crystal; symmetry; theory; result
SrAcAsTe; P4/nmm; r2SCAN+rVV10; "unit cell volume 278.2 Å³; number of atoms in the cell 8; volume per atom 34.77 Å³"
RhPt3Ga2; Pmc21; r2SCAN; "unit cell volume 175.1 Å³; number of atoms in the cell 12"
Ni3RuPt; P-1; r2SCAN; unit cell volume (Z = 2) 123.0 Å³
Cs3CoI5; P63mc; PBE; "unit cell volume 1062 Å³; number of atoms in the cell 18"
GaAl3O6; R3; PBEsol; unit cell volume (hexagonal axes, 30 atoms) 265.3 Å³
Ta2Ru3Al; P4/mmm; HSE06; "unit cell volume 88.63 Å³; number of atoms in the cell 6; volume per atom 14.77 Å³"
LaPt3B; Pm-3m; r2SCAN; unit cell volume (Z = 1) 85.59 Å³
W3NbGeSi7; Imm2; SevenNet-0 (machine-learned potential); unit cell volume (Z = 2) 342.1 Å³
MgAu2; Fd-3m; PBEsol; "unit cell volume 452.3 Å³; number of formula units Z 8"
Mn2TiGa; Fm-3m; r2SCAN; "unit cell volume 227.8 Å³; number of atoms in the cell 16; volume per atom 14.24 Å³"
Rb3LaO3; C2/m; r2SCAN+rVV10; unit cell volume (Z = 4) 693.6 Å³
Ga6W8Mo3Te5Se6S17; P3; r2SCAN+rVV10; "unit cell volume 967.0 Å³; number of atoms in the cell 45"
BaAgSbSe3; P21/m; r2SCAN+rVV10; "unit cell volume 331.6 Å³; number of atoms in the cell 12"
InSbTe2; C2/m; PBEsol; unit cell volume (Z = 4) 580.1 Å³
Ge3Ir2S3; R-3; r2SCAN; "unit cell volume (hexagonal axes) 873.6 Å³; number of atoms in the cell 48"
InAlSi2O6; C2; r2SCAN; "unit cell volume 694.4 Å³; number of atoms in the cell 40"